Simulation summary

According to PBEsol, Mg3ZnSe3Te (Pmm2) has a formation enthalpy of -1.0 eV/atom. At the r2SCAN level, PdAl (R-3) shows a shear modulus G of 72 GPa and a modulus of elasticity in tension of 189 GPa. According to HSEsol, a Ru4FeGa5(110) slab (P4/mmm) (6.3 Å film) (remark: doubtful) has a work function φ of 4.9 eV. At the PBEsol level, InSnSb (P63mc) (+2.4% uniaxial strain along [0001], other dimensions held) shows a N(E) within ~0.2 eV of E_F of 0.442 states/eV per atom, a strain energy per atom of 3.040 meV/atom and a uniaxial tensile stress (negative in compression) of 1.367 GPa.